At the r2SCAN+U level, La4FeGa3O12 [P-1] shows a mean Bader charge (La) of 2.15 e, a mean Bader charge (Fe) of 1.91 e, a mean Bader charge (Ga) of 2.00 e and a mean Bader charge (O) of -1.38 e. According to DFT (r2SCAN), ScW4Mo5 [P4/mmm] has a mean Bader charge (Sc) of 1.32 e, a mean Bader charge (W) of -0.07 e and a mean Bader charge (Mo) of -0.20 e.